DFT (r2SCAN) predicts that tetragonal CrCo3Ni4 (I4/mmm, #139) has a hull distance of 73 meV per atom, a cohesive energy per atom of 4.48 eV per atom, a Fermi-level density of states of 0.76 per eV per atom, an unenhanced Sommerfeld coefficient γ of 14.32 mJ/(mol K²) and a theoretical density of 8.91 g cm⁻³.

r²SCAN+rVV10 predicts that orthorhombic YTeSe (Immm, #71) has a hull distance of 28 meV per atom, a cohesive energy per atom of 4.85 eV per atom, a Fermi-level density of states of 0.17 per eV per atom, an unenhanced Sommerfeld coefficient γ of 1.20 mJ/(mol K²), a theoretical density of 5.93 g cm⁻³ and a ΔEf with SOC of -1.667 eV per atom.

r²SCAN+rVV10 predicts that Nb2MoSe2S4 (Cm) has a hull distance of 12 meV per atom, a cohesive energy per atom of 5.21 eV per atom, a Fermi-level density of states of 0.21 per eV per atom, an unenhanced Sommerfeld coefficient γ of 4.50 mJ/(mol K²) and a theoretical density of 5.24 g cm⁻³.

DFT (r2SCAN) predicts that La4RuRh (P21/c) has a hull distance of 19 meV per atom, a cohesive energy per atom of 5.03 eV per atom, a Fermi-level density of states of 0.69 per eV per atom, an unenhanced Sommerfeld coefficient γ of 9.78 mJ/(mol K²) and a theoretical density of 6.46 g cm⁻³.

DFT (r2SCAN) predicts that Sr3OsN3 (Cmcm) has a hull distance of 10 meV per atom, a cohesive energy per atom of 4.71 eV per atom, a Fermi-level density of states of 0.17 per eV per atom, an unenhanced Sommerfeld coefficient γ of 2.80 mJ/(mol K²), a theoretical density of 6.40 g cm⁻³ and a ΔEf with SOC of -0.723 eV per atom.

DFT (r2SCAN) predicts that SrPd2Sb (Pnma) has a hull distance of 13 meV per atom, a cohesive energy per atom of 3.97 eV per atom, a Fermi-level density of states of 0.33 per eV per atom, an unenhanced Sommerfeld coefficient γ of 3.16 mJ/(mol K²), a theoretical density of 7.77 g cm⁻³ and a ΔEf with SOC of -0.833 eV per atom.

DFT (r2SCAN) gives Ba2GaF8 (P-1) a hull distance of 68 meV per atom, a cohesive energy per atom of 4.59 eV per atom, a Fermi-level density of states of 0.61 per eV per atom, an unenhanced Sommerfeld coefficient γ of 15.7 mJ/(mol K²) and a theoretical density of 5.11 g cm⁻³.

DFT (r2SCAN) gives tetragonal Ba2Au4Ga3Si (P-4m2, #115) a hull distance of 23 meV per atom, a cohesive energy per atom of 3.68 eV per atom, a Fermi-level density of states of 0.55 per eV per atom, an unenhanced Sommerfeld coefficient γ of 13.0 mJ/(mol K²), a theoretical density of 9.59 g cm⁻³ and a ΔEf with SOC of -0.597 eV per atom.

DFT (r2SCAN) gives VAuAl (P4/nmm) a hull distance of 67 meV per atom, a cohesive energy per atom of 4.23 eV per atom, a Fermi-level density of states of 0.48 per eV per atom, an unenhanced Sommerfeld coefficient γ of 3.39 mJ/(mol K²) and a theoretical density of 9.92 g cm⁻³.

DFT (r2SCAN) predicts that CuAl3 (P42/n) has a hull distance of 65 meV per atom, a cohesive energy per atom of 3.76 eV per atom, a Fermi-level density of states of 0.31 per eV per atom, an unenhanced Sommerfeld coefficient γ of 2.92 mJ/(mol K²) and a theoretical density of 4.02 g cm⁻³.

DFT (r2SCAN) gives tetragonal Ta3Rh (P4/mmm, #123) a hull distance of 75 meV per atom, a cohesive energy per atom of 7.62 eV per atom, a Fermi-level density of states of 0.73 per eV per atom, an unenhanced Sommerfeld coefficient γ of 6.92 mJ/(mol K²), a theoretical density of 15.87 g cm⁻³ and a ΔEf with SOC of -0.295 eV per atom.

DFT (r2SCAN) predicts that rhombohedral Sr3Ag2 (R-3, #148) has a hull distance of 0.0 meV per atom, a cohesive energy per atom of 2.46 eV per atom, a Fermi-level density of states of 0.65 per eV per atom, an unenhanced Sommerfeld coefficient γ of 7.60 mJ/(mol K²) and a theoretical density of 4.44 g cm⁻³.

r²SCAN+rVV10 gives monoclinic SnTeI6 (C2/m, #12) a hull distance of 45 meV per atom, a cohesive energy per atom of 2.09 eV per atom, a Fermi-level density of states of 0.04 per eV per atom, an unenhanced Sommerfeld coefficient γ of 0.80 mJ/(mol K²), a theoretical density of 5.21 g cm⁻³ and a ΔEf with SOC of -0.245 eV per atom.

DFT (r2SCAN) gives tetragonal Ca2ScIr4Ge3 (P-4m2, #115) a hull distance of 25 meV per atom, a cohesive energy per atom of 5.63 eV per atom, a Fermi-level density of states of 0.39 per eV per atom, an unenhanced Sommerfeld coefficient γ of 9.2 mJ/(mol K²), a theoretical density of 9.98 g cm⁻³ and a ΔEf with SOC of -0.771 eV per atom.

DFT (r2SCAN) predicts that tetragonal Mg14AgSn (P4/mmm, #123) has a hull distance of 52 meV per atom, a cohesive energy per atom of 1.91 eV per atom, a Fermi-level density of states of 0.39 per eV per atom, an unenhanced Sommerfeld coefficient γ of 14.6 mJ/(mol K²), a theoretical density of 2.68 g cm⁻³ and a ΔEf with SOC of -0.031 eV per atom.

DFT (r2SCAN) gives hexagonal NiZn2Al (P6_3/mmc, #194) a hull distance of 82 meV per atom, a cohesive energy per atom of 3.07 eV per atom, a Fermi-level density of states of 0.23 per eV per atom, an unenhanced Sommerfeld coefficient γ of 2.16 mJ/(mol K²) and a theoretical density of 6.61 g cm⁻³.

DFT (r2SCAN) gives monoclinic Ti2Nb4C3S3 (C2/c, #15) a hull distance of 0.0 meV per atom, a cohesive energy per atom of 6.70 eV per atom, a Fermi-level density of states of 0.30 per eV per atom, an unenhanced Sommerfeld coefficient γ of 8.6 mJ/(mol K²) and a theoretical density of 6.20 g cm⁻³.

DFT (r2SCAN) gives orthorhombic Pd5Sn (Cmme, #67) a hull distance of 0.0 meV per atom, a cohesive energy per atom of 4.31 eV per atom, a Fermi-level density of states of 0.48 per eV per atom, an unenhanced Sommerfeld coefficient γ of 6.72 mJ/(mol K²), a theoretical density of 11.53 g cm⁻³ and a ΔEf with SOC of -0.350 eV per atom.

DFT (r2SCAN) predicts that tetragonal SrMnAuP (P4/nmm, #129) has a hull distance of 61 meV per atom, a cohesive energy per atom of 3.82 eV per atom, a Fermi-level density of states of 0.39 per eV per atom, an unenhanced Sommerfeld coefficient γ of 3.72 mJ/(mol K²), a theoretical density of 7.10 g cm⁻³ and a ΔEf with SOC of -0.860 eV per atom.

DFT (r2SCAN) gives monoclinic Y3RuRh (P2_1/c, #14) a hull distance of 63 meV per atom, a cohesive energy per atom of 5.31 eV per atom, a Fermi-level density of states of 0.62 per eV per atom, an unenhanced Sommerfeld coefficient γ of 7.35 mJ/(mol K²) and a theoretical density of 6.74 g cm⁻³.

DFT (r2SCAN) predicts that monoclinic Ni4CuN (C2/c, #15) has a hull distance of 51 meV per atom, a cohesive energy per atom of 4.51 eV per atom, a Fermi-level density of states of 0.56 per eV per atom, an unenhanced Sommerfeld coefficient γ of 7.92 mJ/(mol K²) and a theoretical density of 8.56 g cm⁻³.

DFT (r2SCAN) gives rhombohedral La2MnAl3 (R-3m, #166) a hull distance of 0.0 meV per atom, a cohesive energy per atom of 4.09 eV per atom, a Fermi-level density of states of 0.56 per eV per atom, an unenhanced Sommerfeld coefficient γ of 7.98 mJ/(mol K²) and a theoretical density of 5.12 g cm⁻³.

DFT (r2SCAN) predicts that rhombohedral Eu3Pd2 (R-3, #148) has a hull distance of 0.0 meV per atom, a cohesive energy per atom of 3.58 eV per atom, a Fermi-level density of states of 0.76 per eV per atom, an unenhanced Sommerfeld coefficient γ of 8.95 mJ/(mol K²) and a theoretical density of 8.04 g cm⁻³.

DFT (r2SCAN) predicts that monoclinic La3Y2Rh2 (C2/m, #12) has a hull distance of 53 meV per atom, a cohesive energy per atom of 4.92 eV per atom, a Fermi-level density of states of 0.89 per eV per atom, an unenhanced Sommerfeld coefficient γ of 14.70 mJ/(mol K²) and a theoretical density of 6.53 g cm⁻³.

DFT (r2SCAN) gives PrCu2Sn2 (P4/nmm) (remark: 4f levels left out) a hull distance of 0.0 meV per atom, a Fermi-level density of states of 0.33 per eV per atom, an unenhanced Sommerfeld coefficient γ of 3.85 mJ/(mol K²), a theoretical density of 7.96 g cm⁻³ and a ΔEf with SOC of -0.459 eV per atom.

DFT (r2SCAN) predicts that ScGa (Cmmm) has a hull distance of 36 meV per atom, a cohesive energy per atom of 4.08 eV per atom, a Fermi-level density of states of 0.44 per eV per atom, an unenhanced Sommerfeld coefficient γ of 2.06 mJ/(mol K²) and a theoretical density of 5.12 g cm⁻³.

Experiment gives Nb2GaC (P63/mmc) a density of 7.73 g/cm³. DFT (r2SCAN) predicts that Nb2GaC MAX phase (P6_3/mmc, #194) has a hull distance of 0.0 meV per atom, a cohesive energy per atom of 6.43 eV per atom, a Fermi-level density of states of 0.43 per eV per atom, an unenhanced Sommerfeld coefficient γ of 4.08 mJ/(mol K²) and a theoretical density of 7.69 g cm⁻³.

DFT (r2SCAN) gives tetragonal NbNi3Pt4 (I4/mmm, #139) a hull distance of 41 meV per atom, a cohesive energy per atom of 5.75 eV per atom, a Fermi-level density of states of 0.69 per eV per atom, an unenhanced Sommerfeld coefficient γ of 12.96 mJ/(mol K²), a theoretical density of 15.73 g cm⁻³ and a ΔEf with SOC of -0.358 eV per atom.

DFT (r2SCAN) predicts that tetragonal ordered MgHf0.5Zr4.5 (P4/mmm, #123) has a hull distance of 58 meV per atom, a cohesive energy per atom of 5.04 eV per atom, a Fermi-level density of states of 1.09 per eV per atom, an unenhanced Sommerfeld coefficient γ of 15.42 mJ/(mol K²), a theoretical density of 6.37 g cm⁻³ and a ΔEf with SOC of 0.041 eV per atom.

DFT (r2SCAN) gives HfTiNb2 (F-43m) a hull distance of 79 meV per atom, a cohesive energy per atom of 5.90 eV per atom, a Fermi-level density of states of 1.19 per eV per atom, an unenhanced Sommerfeld coefficient γ of 11.24 mJ/(mol K²), a theoretical density of 9.02 g cm⁻³ and a ΔEf with SOC of 0.069 eV per atom.

DFT (r2SCAN) predicts that cubic CsRb4Zn3F12 (Im-3m, #229) has a hull distance of 80 meV per atom, a cohesive energy per atom of 3.58 eV per atom, a Fermi-level density of states of 0.12 per eV per atom, an unenhanced Sommerfeld coefficient γ of 5.8 mJ/(mol K²) and a theoretical density of 4.41 g cm⁻³.

DFT (r2SCAN) gives monoclinic K3Hg2PtO6 (C2/m, #12) a hull distance of 45 meV per atom, a cohesive energy per atom of 3.13 eV per atom, a Fermi-level density of states of 0.38 per eV per atom, an unenhanced Sommerfeld coefficient γ of 10.7 mJ/(mol K²), a theoretical density of 7.47 g cm⁻³ and a ΔEf with SOC of -0.951 eV per atom.